Computed values

Calculations on TiSb2 (C2/m) with PBEsol yield a cell volume V of 1043 Å³ and a number of atoms in the cell of 48. Calculations on Hg$_{4}$ZnSe$_{4}$Te (Imm2) with r2SCAN yield a conventional cell volume of 587.5 Å³, a number of atoms in the cell of 20 and a volume per atom of 29.37 Å³. Calculations on niobium germanide (NbGe$_{2}$) (I4/mmm) with LDA yield a unit cell volume (Z = 2) of 93.60 Å³. With r2SCAN+rVV10, we obtain for CoAu2Mo2Te5 (P21/m) a volume of the unit cell (80 atoms) of 1841 Å³ and a volume per atom of 23.01 Å³. Calculations on rutile GeO2 (P42/mnm) with WC yield a unit-cell volume of 58.14 Å³ and a number of formula units Z of 2. Calculations on MgNiScTaO$_{6}$ (R3) with r2SCAN+U yield a volume of the conventional unit cell (hexagonal axes) of 327.6 Å³ and a number of atoms in the cell of 30. With PBEsol, we obtain for NaLiH$_{4}$N$_{2}$ (Fdd2) a unit cell volume of 578.7 Å³ and a number of atoms in the cell of 64. Calculations on intermetallic BaPdIn (C2/m) with r2SCAN yield a unit-cell volume of 352.2 Å³ and a number of atoms in the cell of 12. Calculations on intermetallic Ru$_{13}$Ir$_{3}$ (P4/mmm) with PBEsol yield a volume of the unit cell of 223.7 Å³ and a number of atoms in the cell of 16. Calculations on magnesium beryllium cadmium sulfide (Mg$_{2}$BeCd$_{3}$S$_{6}$) (P3m1) with r2SCAN yield a cell volume of 271.9 Å³ and a number of atoms in the cell of 12. Calculations on Hf2RuC (P63/mmc) with PBEsol yield a unit cell volume of 118.2 Å³, a number of atoms in the cell of 8 and a volume per atom of 14.78 Å³. Calculations on tin cadmium selenide (SnCdSe$_{2}$) (P4/mmm) with r2SCAN yield a cell volume of 99.96 Å³, a number of formula units Z of 1 and a volume per atom of 24.99 Å³. With BLYP, we obtain for bütschliite K$_{2}$Ca(CO$_{3}$)$_{2}$ a cell volume V (hexagonal axes, 33 atoms) of 490.7 Å³ and a volume per atom of 14.87 Å³. Calculations on Hg3Sb2P4 (P-43m) with r2SCAN yield a conventional cell volume of 240.5 Å³, a number of atoms in the cell of 9 and a volume per atom of 26.72 Å³. Calculations on scandium zirconium nitride (Sc$_{4}$ZrN$_{4}$) (I4/m) with PBEsol yield a volume of the conventional unit cell of 227.6 Å³ and a number of atoms in the cell of 18. With SevenNet-0 (machine-learned potential), we obtain for InGaNSb (P3m1) (remark: doubtful: it relaxed to a cell whose proportions differ from the given one's by over 8%) a unit cell volume of 89.62 Å³ and a number of formula units Z of 1. With r2SCAN, we obtain for layered perovskite Cs$_{3}$Sb$_{2}$Br$_{9}$ a unit cell volume of 539.7 Å³ and a number of formula units Z of 1. Calculations on intermetallic TaCuAl$_{4}$ (P4/mmm) with PBEsol yield a unit cell volume of 105.8 Å³ and a number of formula units Z of 1. With LDA, we obtain for intermetallic AgCu$_{2}$In (F$\bar{4}$3m) a unit cell volume (16 atoms) of 234.4 Å³. With PBEsol, we obtain for ScTiNi4AlGa (Imm2) a unit cell volume of 431.7 Å³ and a number of formula units Z of 4. Calculations on intermetallic NiPt$_{2}$ (P6$_{3}$/mmc) with r2SCAN yield a unit cell volume (6 atoms) of 84.96 Å³. Calculations on intermetallic PtRh$_{3}$ (Cmmm) with PBEsol yield a unit-cell volume of 111.0 Å³ and a number of atoms in the cell of 8. With r2SCAN, we obtain for Sr2Y2Se5 (Pbam) a cell volume of 1051 Å³ and a number of atoms in the cell of 36. Calculations on LiCuZn$_{2}$Ga$_{2}$Si$_{6}$S$_{6}$ (C2/m) with r2SCAN+rVV10 yield a cell volume V (72 atoms) of 1410 Å³.